Computed values

Within r²SCAN, Sn3Si2Ge in Imm2 (-1% biaxial strain in the (001) plane) (remark: without LO-TO splitting) is found to have a top optical phonon of 390 cm⁻¹.
Within r²SCAN, B₄FeZr in Pbam, no. 55 is found to have a states at the Fermi level of 0.24 per eV per atom.
A Te atom occupying a S lattice site (Te_S) (site 3 of 3) in RbS₅Tl in Cm, no. 8 (1 out of 20) was studied in LAK, where its theoretical widest gap near the Fermi level equals 1.847 eV and its theoretical gap between filled and empty levels equals 1.847 eV.
Within PBEsol+D4, Ga2SSe2 in Imm2 is found to have a volume of 22.5 Å³ per atom.
Within r2SCAN-L, Nb2TaW6 in C2/m (remark: doubtful: it includes the strain energy of another functional's geometry) is found to have an energy of formation of -0.07 eV per atom.
Within r2SCAN+rVV10, a SnSe₂/ZrNI heterobilayer is found to have a binding energy of 13.51 meV/Å², a spacing of 3.689 Å and an interface dipole of 0.053 eV.
Within r2SCAN+rVV10 with HSE06 band edges, a Te vacancy defect (Vac_Te) in CdTe₂Zn in P3m1, no. 156 (1b site (1/3, 2/3, 0.85)) (remark: further charges may be stable) is found to have a zero phonon line (hole capture at charge -2) of 1.42 eV, a relaxation energy (hole capture at charge -2) of 0.26 eV, a mean phonon energy (hole capture at charge -2) of 16 meV, a lower bound on the Huang Rhys factor (hole capture at charge -2) of 15.6, a classical barrier to nonradiative capture (hole capture at charge -2) of 1.30 eV and an emission peak if radiative (hole capture at charge -2) of 1.16 eV.
AuPdRhZr in Pmmm, no. 47 (-1.6% strain applied along the [010] axis) was studied in r²SCAN, where its lattice constant a equals 3.856 Å, its lattice constant b equals 3.955 Å, its lattice constant c equals 4.252 Å, its density equals 12.74 g/cm³, its mean distance to the nearest neighbour equals 2.762 Å and its shortest distance from Zr to its first shell of neighbours equals 2.762 Å.
Pd₉VZn₂ in P4/mmm, no. 123 was studied in r²SCAN, where its states at the Fermi level equals 0.84 per eV per atom.
Bi₄Pd₃ in C2/m, no. 12 was studied in r²SCAN, where its states at the Fermi level per eV per atom of its element (Pd 4d) equals 0.22, its states at the Fermi level per eV per atom of its element (Bi 6s) equals 0.046 and its states at the Fermi level per eV per atom of its element (Bi 6p) equals 0.41.
Within r2SCAN+U, GaO₈V₃ in Cm, no. 8 is found to have an elastic constant (C44) of 51.6 GPa, an elastic constant (C55) of 65.7 GPa, an elastic constant (C66) of 56.6 GPa, an elastic constant (C15) of 1.6 GPa, an elastic constant (C25) of -10.1 GPa and an elastic constant (C35) of 3.7 GPa.
Within HSE06, a Zr–O defect pair (Zr_Hf–Oᵢ) in HfO₂ in Pca2₁, no. 29 (remark: the host may rearrange around Zr_Hf–O_i(+2)) is found to have a net spin moment (charge +2) of 0 μB.